DFT results

- HfMnAl in Amm2: r²SCAN absolute value of the spin moment μS at the Hf site (SOC included) 0.32 μB, total spin moment (SOC included) 1.01 μB per formula unit
- Tl₄Sc₃USe₈ in R-3m: r2SCAN+rVV10 absolute value of the spin moment μS at the U site (SOC included) 2.30 μB
- ThB₁₂H₁₂ in Cc: r²SCAN absolute value of the spin moment μS at the Th site (SOC included) 0.47 μB
- CaTi₂Sb₂O in P4/mmm: r²SCAN absolute value of the spin moment μS at the Ti site (SOC included) 0.45 μB
- CoTa2S5 in Cmcm: r2SCAN+rVV10 absolute value of the spin moment μS at the Co site (SOC included) 1.37 μB
- FeTiSbO₆ in P4₂nm: r2SCAN+U absolute value of the spin moment μS at the Fe site (SOC included) 4.04 μB
- CeAl₂CmO₆ in Imm2: r2SCAN+U absolute value of the spin moment μS at the Ce site (SOC included) 0.93 μB, Cm spin moment magnitude (with SOC) 6.28 μB, total spin moment (SOC included) 5.84 μB per formula unit
- Hf₆Co₅Ir in Immm: r²SCAN absolute value of the spin moment μS at the Co site (SOC included) 1.52 μB, absolute value of the spin moment μS at the Ir site (SOC included) 0.22 μB, total spin moment (SOC included) 5.76 μB per formula unit
- MnIr₄ in I4/m: r²SCAN absolute value of the spin moment μS at the Mn site (SOC included) 3.51 μB
- Rb₃Tl₃AgCl₈ in C2/m: r2SCAN+rVV10 absolute value of the spin moment μS at the Ag site (SOC included) 0.39 μB
- FePt₉Ga₂ in P4/mmm: r²SCAN absolute value of the spin moment μS at the Fe site (SOC included) 3.62 μB
- Ag₂FeI₄ in I-42m: r2SCAN+U+rVV10 absolute value of the spin moment μS at the Fe site (SOC included) 3.59 μB
- MgTiAu4 in P4/mmm: r²SCAN absolute value of the spin moment μS at the Ti site (SOC included) 0.60 μB
- Pu₆VO₁₂ in P-1: r2SCAN+U absolute value of the spin moment μS at the V site (SOC included) 1.60 μB, total spin moment (SOC included) 28.08 μB per formula unit
- EuHfSb₂ in R-3m: r2SCAN+rVV10 absolute value of the spin moment μS at the Eu site (SOC included) 6.75 μB
- Y₃In₃PaSe₈ in R-3m: r2SCAN+rVV10 absolute value of the spin moment μS at the Pa site (SOC included) 0.87 μB